DFT results

Within PBEsol+DMFT, BaSrFe<sub>2</sub>Co<sub>2</sub>P<sub>4</sub> (C222) (2 + 2 superlattice) is found to have a long-time d-shell moment in the paramagnet (maximum over sites) of 0.179 μ_B, a maximum short-time (τ = 0) d-shell moment of 1.713 μ_B and a quasiparticle mass renormalization of 1.234.
CaMn<sub>2</sub>NAs (Cmcm) was studied in PBEsol+DMFT, where its long-time d-shell moment in the paramagnet (maximum over sites) equals 4.344 μ_B and its maximum short-time (τ = 0) d-shell moment equals 4.420 μ_B.
Zr<sub>2</sub>Ti<sub>2</sub>C<sub>3</sub> (C2/m) was studied in PBEsol+DMFT, where its long-time d-shell moment in the paramagnet (maximum over sites) equals 0.063 μ_B, its maximum short-time (τ = 0) d-shell moment equals 1.515 μ_B and its quasiparticle mass renormalization equals 1.070.
Within PBEsol+DMFT, FeBiO<sub>4</sub> (I4<sub>1</sub>/a) (at 6 GPa) is found to have a long-time d-shell moment in the paramagnet (maximum over sites) of 3.227 μ_B and a maximum short-time (τ = 0) d-shell moment of 3.475 μ_B.